Calculated properties

compound	space group	system	theory	remark	result
BaAg4Au8	I4/mmm	-	r2SCAN	-	field gradient Vzz (Ba) -0.78 ×10²¹ V/m²; field gradient's asymmetry (Ba) 0.00; quadrupole coupling size (Ba) 4.44 MHz; highest NQR line (Ba) 2.22 MHz; field gradient Vzz (Ag) 8.27 ×10²¹ V/m²; field gradient's asymmetry (Ag) 0.53
Al2B5N6P	R3m	-	PET-MAD-S 1.6 (machine-learned potential)	-	lowest optical phonon at the zone centre (negative if imaginary) 115.1 cm⁻¹
Ca2Hf3O8	C2/m	-	r2SCAN	-	volume 14.1 Å³ per atom
La3Ni3Si	C2/m	-	r2SCAN	-	absorption of a small sphere in water (400 to 700 nm) 17 μm²/μm³; absorption of a small sphere in water (700 to 1350 nm) 5.4 μm²/μm³
TiAg2	P4/nmm	-	PET-MAD-S 1.6 (machine-learned potential)	-	energy of formation -0.05 eV per atom
InSb2S4Cl	C2/m	Mn atom occupying an In lattice site	DD-RSH-CAM	-	transition level above valence band (0/-1) 0.25 eV; transition level below conduction band (0/-1) 2.06 eV
CaVCrB6	Imm2	+1.6% biaxial strain in the (001) plane, other dimensions held	HSE12s	-	calculated band gap 0.00 eV
Sm2Mg2NiCuBi4	P3m1	-	HSE06+D3	4f levels left out	calculated least direct gap 0.23 eV
C9H11N3O2S	P-1	-	r2SCAN+rVV10	-	volume 9.4 Å³ per atom
Fe2NbGe	Fm-3m	-	r2SCAN	-	states at the Fermi level per eV per atom of its element (Fe 3d) 0.40; states at the Fermi level per eV per atom of its element (Nb 4d) 0.16; states at the Fermi level per eV per atom of its element (Ge 4s) 0.009; states at the Fermi level per eV per atom of its element (Ge 4p) 0.11
K2CdTiO4	I-4	+1.12% shear strain between [001] and [110]	HSE06	doubtful: it relaxed to a cell whose proportions differ from the given one's by over 8%	calculated band gap 4.51 eV
YHfTiIr2	F222	-	PBEsol	-	volume 20.0 Å³ per atom
VNi15Al4	P4/mmm	-	r2SCAN	-	resistivity times mean free path along worst axis 50.9 ×10⁻¹⁶ Ω m²; spin polarisation of current 22 %
Gd2Fe17N3	R-3m	-	r2SCAN	-	states at the Fermi level per eV per atom of its element (Gd 5d) 0.25; states at the Fermi level per eV per atom of its element (Gd 4f) 0.036; states at the Fermi level per eV per atom of its element (Fe 3d) 0.33; states at the Fermi level per eV per atom of its element (N 2p) 0.26
CsAuF3	C2/m	-	r2SCAN	-	electron mass (along c) 0.52 m_e; electron mass (along b) 1.1 m_e
ErCuS2	Pnma	S-site vacancy, site 4c at 0.3 0.25 0.26	r2SCAN with HSE06 band edges	further charges may be stable	emission width at 300 K (hole capture at charge +1) 0.47 eV